DFT-HSE06 predicts that the (110) surface of YZrZn2 in P4/mmm (9.6 Å film) has a D(E) averaged from about 0.2 eV below to about 0.2 eV above EF of 0.587 states/eV per atom.

r2SCAN+U gives EuGdCuO4 in I4mm, no. 107 a net magnetization of 0.00 μB/atom.

r2SCAN+U+rVV10 gives C4H8CrO5 in C2/c, no. 15 a Curie–Weiss θ of -2160 K.

r2SCAN shifted to the HSE06 gap gives Na2BeSnF6 in P1, no. 1 a direct optical absorption onset E_onset at 1 μm⁻¹ of 6.06 eV, a theoretical excess of the optical onset over the energy gap of 0.44 eV, a direct optical absorption onset E_onset at 10 μm⁻¹ of 6.16 eV, an α_direct at λ = 589 nm of 0.00 per μm and a theoretical maximum power conversion efficiency of a 0.5 μm thick solar cell from direct absorption of 0.0 %.

DFT-PBEsol gives PbBPO5 in P3221 a median optical excitation energy of 8.892 eV and a reciprocal of the direction-averaged inverse hole effective mass of 1.811 m₀.

DFT-r2SCAN gives Cu2RuO6 in P321, no. 150 a cell volume per atom of 9.8 Å^3/atom.

r2SCAN+rVV10 with HSE06 band edges predicts that V on Cu's site in Cu2MoS4 in P-42m (remark: further charges may be stable) has a (+/0) donor level above the valence band of 0.48 eV, a (+/0) donor level below the conduction band of 1.34 eV, a (0/-) acceptor level above the valence band of 1.81 eV and a (0/-) acceptor level below the conduction band of 0.02 eV.

r2SCAN+rVV10 predicts that C13H10Ag3As2NO5 in P-1, no. 2 has a number of electrons in occupied 1s states per H atom of 0.7 and an occupied H 1s band center relative to the valence band maximum of -6.57 eV.

r2SCAN with HSE06 band edges predicts that a H interstitial (H(i)) in ScAl3N4 in Cm, no. 8 (in the growth regime where the defect forms most readily) has a formation energy (charge +1, Fermi level at VBM) of -1.07 eV and a formation energy (charge -1, Fermi level at VBM) of 5.03 eV.

mBEEF gives CoAuInSb in P2/m a theoretical VBM–CBM gap of 0.00 eV.

DFT-r2SCAN predicts that a (110)-oriented surface of cobalt distannide (CoSn2) in I4/mcm, no. 140 (2 Sn termination above Sn) has a workfunction of 4.42 eV.

derived from diffusion Monte Carlo on cohesion (with LDA's fixed nodes) and from the RPA on formation and cohesion (on r2SCAN's orbitals) gives Ba2HOI in P3m1, no. 156 an amount by which the random phase approximation underestimates the cohesive energy of 0.15 eV/atom.

DFT-r2SCAN predicts that Er3CrS6 in Pnnm, no. 58 (for T = 300 K) has a frequency at 50% cumulative lattice thermal conductivity of 51 cm-1 and a frequency at 90% cumulative lattice thermal conductivity of 146 cm-1.

r2SCAN+rVV10 with HSE06 band edges predicts that InSe (0001) (P-6m2) grown on rhombohedral Sr2NI (0001) has a valence-band edge of InSe above that of Sr2NI of 0.41 eV and a conduction-band edge of InSe above that of Sr2NI of -1.29 eV.

DFT-r2SCAN predicts that Fr2PdF5 in P4/mmm, no. 123 has a mh* (∥ c) of 0.19 m₀.

r2SCAN+rVV10 predicts that amorphous lanthanum oxynitride (LaO1.225N0.183) (remark: a learned potential made the glass; this method failed its lab check; its conductivities tend to be low) has a harmonic Allen-Feldman heat conductivity at 300 K of 0.706 W/(m·K) and a 300 K thermal diffusivity of 0.354 mm²/s.

r2SCAN+rVV10 predicts that amorphous S0.61As0.39 (remark: a learned potential made the glass; this method failed its lab check; its conductivities tend to be low) has a harmonic Allen-Feldman heat conductivity at 300 K of 0.185 W/(m·K) and a 300 K thermal diffusivity of 0.130 mm²/s.

DFT-r2SCAN predicts that Sc3ZrPd4 in R-3m has a Sc 3d contribution to N(EF) in states per eV per Sc atom of 0.78, a Zr 4d contribution to N(EF) in states per eV per Zr atom of 1.31 and a Pd 4d contribution to N(EF) in states per eV per Pd atom of 0.21.

r2SCAN+U predicts that TlSr2CoO5 in Cmc21 has a theoretical VBM–CBM gap of 1.72 eV.

DFT-r2SCAN predicts that YCuGa2Al in I-4m2 has an electric field gradient Vzz at Y of 3.11 ×10²¹ V/m², a η of the EFG at Y of 0.00, an electric field gradient Vzz at Cu of -1.65 ×10²¹ V/m², a η of the EFG at Cu of 0.00, a Cu NQCC (absolute value) of 8.75 MHz and a highest pure quadrupole resonance frequency of copper of 4.38 MHz.

DFT-r2SCAN gives dhcp aluminum a real part of the dielectric constant at a wavelength of 633 nm of -62 and an ε2 at 633 nm of 22.

WC gives Zr2Ge in P4/nmm a D(E) averaged from about 0.2 eV below to about 0.2 eV above EF of 0.658 states/eV per atom.

DFT-r2SCAN predicts that InRh3O6 in Cmmm, no. 65 has a net magnetization of 0.00 μB/atom.

DFT-r2SCAN predicts that Y4Pd15Sn in P4/mmm, no. 123 has a NN Pd–Pd separation of 2.80 Å, a first-neighbor distance r(Pd–Sn) of 2.80 Å and a first-neighbor distance r(Y–Pd) of 2.88 Å.